DFT results

As2CoLaNi (I-4m2), -1% uniaxial strain parallel to [001] | PBEsol+DMFT | Sommerfeld coefficient γ 16.300 mJ/(mol K²)
HfNbZn6 (P4/mmm) | PBEsol+DMFT | Sommerfeld coefficient γ 9.528 mJ/(mol K²)
HfZr2Pt2NiAl3 (Amm2) | PBEsol+DMFT | Sommerfeld coefficient γ 5.220 mJ/(mol K²)
AlGaIr4Ni2 (P4/mmm) | PBEsol+DMFT | Sommerfeld coefficient γ 31.128 mJ/(mol K²)
Al3FeZr2 (P6_3/mmc) | PBEsol+DMFT (remark: not the ground state) | Sommerfeld coefficient γ 23.046 mJ/(mol K²)
MoSiW (Pmmn) | PBEsol+DMFT | Sommerfeld coefficient γ 4.014 mJ/(mol K²)
CoNb4Rh3 (Fmm2) | PBEsol+DMFT | Sommerfeld coefficient γ 24.984 mJ/(mol K²)
Mg2Sc2Ni (I4/mmm), +2% biaxial strain in the (001) plane | PBEsol+DMFT | Sommerfeld coefficient γ 7.145 mJ/(mol K²)
Se3TeVW (P3m1) | PBEsol+DMFT | Sommerfeld coefficient γ 20.064 mJ/(mol K²)
TaTiW2 (Pmmm) | PBEsol+DMFT | Sommerfeld coefficient γ 13.728 mJ/(mol K²)
Au2PdTa (Pmmn) | PBEsol+DMFT | Sommerfeld coefficient γ 5.020 mJ/(mol K²)
K2ScRuO6 (Amm2), on the lattice of K2TiRuO6 | PBEsol+DMFT | Sommerfeld coefficient γ 13.03 mJ/(mol K²)